DFT results

Formula  Symmetry  System  Functional  Result
NaBa2Y3Ag3Te9  Cmcm  -  PBEsol  V/N 30.3 Å³ per atom
rock-salt LuS  Fm-3m  -  r²SCAN  bulk modulus K 111 GPa
CaSc2TeO7  Cmcm  interstitial Ar  the study of a defect (r²SCAN, against HSE06's band edges)  energy of formation of the defect with the Fermi energy at the gap centre, in the growth limit that favours it 5.99 eV; formation energy of the interstitial with the Fermi level at midgap, referenced to the pure element 5.99 eV
Ti3Al0.5Ge0.5C2  No. 194  randomly substituted solid solution  r²SCAN  V/N 12.4 Å³ per atom
weberite Na2NiGaF7  -  -  r²SCAN+U  electron m* (∥ b) 0.55 mₑ; conduction-band effective mass along c 0.58 mₑ; effective mass of electrons along the crystallographic a axis 0.61 mₑ
orthorhombic SrZn5  No. 63  -  r²SCAN  density of states at the Fermi level 0.36 per eV per atom
NdCuSi  P63/mmc  -  r²SCAN  reflectance trough wavelength 480 nm; reflectance at the dip 28 %
trigonal BaSrV4N8  No. 162  600 K  r²SCAN  upper cut-off frequency enclosing 50% of the integrated spectral thermal conductivity κ(ω) for 100 nm grains 77 cm-1; upper cut-off frequency enclosing 90% of the integrated spectral thermal conductivity κ(ω) for 100 nm grains 601 cm-1
tetragonal LiZn2GaSe4  No. 121  -  r²SCAN+rVV10  elongation of the equilibrium crystal shape 1.01; particle flatness (Wulff model) 1; relative area of the most exposed facet family in the Wulff construction 56 %; weighted surface energy of the Wulff shape 0.58 J/m²; energy of formation for a particle 5 nanometres in size -0.826 eV per atom; Wadell sphericity of the Wulff polyhedron 0.92
tetragonal EuIr4B4  No. 86  -  r²SCAN  avg. Im ε_inter for λ from 800 to 2500 nm 23
tetragonal SrCuSeF  No. 129  interstitial H  r²SCAN with HSE06 band edges  zero-phonon energy for hole capture at a centre of charge -1 1.47 eV; E_rel (h⁺ capture at q = -1) 0.42 eV; mean phonon energy ħω for hole capture at q = -1 83 meV; peak emission energy Eem for hole capture at charge -1 (if radiative) 1.05 eV
trigonal Bi4As2S3  No. 164  -  HSE06+SOC  intrinsic Seebeck coefficient along the a axis at room temperature 98 μV/K; intrinsic Seebeck coefficient along the a axis at 600 K 54 μV/K; thermoelectric power of the undoped crystal parallel to the c axis at room temperature -72 μV/K; thermoelectric power of the undoped crystal parallel to the c axis at 600 K 365 μV/K; thermoelectric power of the undoped crystal parallel to the c axis at 900 K 380 μV/K
orthorhombic CaPdSn2  No. 63  -  r²SCAN  density 6.86 g/cm^3; energy above the convex hull of competing phases -10 meV atom⁻¹; cohesion energy 3.86 eV per atom; electronic DOS g(EF) 0.31 per eV per atom
Zn2Ga2Al3  C2/m  -  r²SCAN  interband ε2 at 0.5 eV 148; interband ε2 at 0.75 eV 93; interband ε2 at 1 eV 53; interband ε2 at 1.25 eV 38; interband ε2 at 1.5 eV 42; interband ε2 at 2 eV 28
trigonal Cs2GdYTe4  No. 164  -  r²SCAN+rVV10  Cs-site Vzz -10.8 ×10²¹ V/m²; electric field gradient asymmetry η at the cesium nucleus 0.00; absolute value of eQV_zz/h at the cesium nucleus 0.895 MHz; highest ν_NQR(Cs) 0.192 MHz; Gd-site Vzz 0.77 ×10²¹ V/m²; electric field gradient asymmetry η at the gadolinium nucleus 0.05
monoclinic Ge2SiAs3  No. 12  -  r²SCAN+rVV10 shifted to the HSE06 gap  calculated absorption onset energy minus bandgap 0.51 eV; photon energy at which the direct absorption coefficient reaches 10 μm⁻¹ 2.18 eV; α_dir(589 nm) 9.3 per μm; ideal solar cell efficiency for a 0.5 μm thick absorber with direct absorption only 23.6 %